Computed values

When CeS2Br2 [C2/m, monoclinic] is calculated with r2SCAN+rVV10, the unit-cell volume (20 atoms) is 598.6 Å³ and the volume per atom is 29.93 Å³.
We ran DFT (PBEsol) on NiGaAl [F-43m, cubic] and found that its unit-cell volume (Z = 4) is 176.8 Å³.
We ran DFT (r2SCAN) on TiWC2 [P63/mmc, hexagonal] and found that its unit cell volume (8 atoms) is 80.80 Å³ and its volume per atom is 10.10 Å³.
When Heusler LiNi2Ge is calculated with DFT (r2SCAN), the cell volume (Z = 4) is 177.3 Å³ and the volume per atom is 11.08 Å³.
When tantalum digermanide (TaGe2) [I4/mcm, tetragonal] is calculated with AM05, the volume of the conventional unit cell is 211.6 Å³ and the number of formula units Z is 4.
We ran DFT (r2SCAN) on UTaN2 [P-6m2, hexagonal] and found that its unit-cell volume is 50.16 Å³, its number of atoms in the cell is 4 and its volume per atom is 12.54 Å³.
When YCu4Ga2 [I4/mmm, tetragonal] is calculated with DFT (PBEsol), the volume of the conventional unit cell (Z = 2) is 201.4 Å³ and the volume per atom is 14.38 Å³.
We ran r2SCAN+D3(BJ)-ATM on strontium hafnate (SrHfO3) [Imma, orthorhombic] and found that its conventional cell volume is 272.1 Å³ and its number of formula units Z is 4.
When Ag2ZnIn [P4mm, tetragonal] is calculated with DFT (r2SCAN), the cell volume (4 atoms) is 72.60 Å³.
We ran r2SCAN+rVV10 on BaFe12O19 [P63/mmc] and found that its conventional cell volume is 684.2 Å³ and its number of formula units Z is 2.
When Ag16Ga7Al8BSe32 [I-4] is calculated with HSEsol, the unit cell volume is 3034 Å³ and the number of atoms in the cell is 128.
We ran r2SCAN+rVV10 on Au2IrWSe6 [P21/m] and found that its unit-cell volume (Z = 8) is 1741 Å³.
We ran PET-OMat-S (machine-learned potential) on HfCuSiAs [P4/nmm, tetragonal] and found that its unit-cell volume (Z = 2) is 128.6 Å³.
When Ba2Pd [P42/mnm] is calculated with DFT (PBEsol), the unit cell volume is 253.1 Å³, the number of formula units Z is 2 and the volume per atom is 42.18 Å³.
We ran DFT (PBEsol) on KLaNb2O6 [P4/mmm, tetragonal] and found that its unit cell volume (10 atoms) is 129.2 Å³.
We ran PET-OMAD-S (machine-learned potential) on VRuAg2 [P4/nmm] and found that its volume of the unit cell is 120.5 Å³ and its number of formula units Z is 2.
We ran DFT (r2SCAN) on WMo2N3 [P-62m] and found that its unit cell volume is 60.72 Å³ and its number of formula units Z is 1.
We ran DFT (r2SCAN) on Sr2Ir3Al9 [C2/c, monoclinic] and found that its cell volume V is 988.4 Å³ and its number of atoms in the cell is 56.
We ran PET-OMat-S (machine-learned potential) on MgZnO2 [I-42d, tetragonal] and found that its unit cell volume is 197.0 Å³ and its number of atoms in the cell is 16.
When RbMoTeO6 [P312, trigonal] is calculated with DFT (r2SCAN), the cell volume V is 151.8 Å³, the number of atoms in the cell is 9 and the volume per atom is 16.87 Å³.
We ran DFT (r2SCAN) on AlB2-type chromium diboride and found that its unit cell volume is 23.52 Å³ and its number of formula units Z is 1.
We ran DFT (PBEsol) on MoNiGa [P-62m] and found that its unit cell volume (9 atoms) is 118.4 Å³.
When Au4Sn2BiSb [Cccm, orthorhombic] is calculated with PET-MAD-S 1.6 (machine-learned potential), the volume of the unit cell (32 atoms) is 759.4 Å³.
We ran DFT (r2SCAN) on ScPdAu3 [Cm, monoclinic] and found that its unit cell volume is 172.3 Å³ and its number of formula units Z is 2.
We ran r2SCAN+rVV10 on Sc2TeSe2 [Fddd, orthorhombic] and found that its cell volume (80 atoms) is 2075 Å³ and its volume per atom is 25.94 Å³.
We ran DFT (r2SCAN) on Rb2Ca2W3O12 [P213] and found that its unit cell volume is 1543 Å³ and its number of formula units Z is 4.
When MnAu5 [Pmmn, orthorhombic] is calculated with DFT (PBEsol), the cell volume (Z = 2) is 198.8 Å³.
We ran DFT (PBE) on Hf2ZrC3 [Cmcm, orthorhombic] and found that its unit cell volume is 305.1 Å³ and its number of atoms in the cell is 24.
We ran BEEF-vdW on Tl3AsS4 [Pnma, orthorhombic] and found that its unit cell volume (Z = 4) is 1017 Å³ and its volume per atom is 31.78 Å³.
When Sc4TeS2 [R-3m, rhombohedral] is calculated with r2SCAN+rVV10, the unit-cell volume (hexagonal axes, 21 atoms) is 436.8 Å³.
We ran r2SCAN+rVV10 on HfTiMoZn [F-43m, cubic] and found that its volume of the conventional unit cell (16 atoms) is 266.5 Å³ and its volume per atom is 16.65 Å³.
We ran MS-PBEl on zinc metasilicate (ZnSiO3) [R3c, rhombohedral] (remark: doubtful: the cell isn't fully relaxed) and found that its volume of the conventional unit cell (hexagonal axes) is 257.1 Å³ and its number of formula units Z is 6.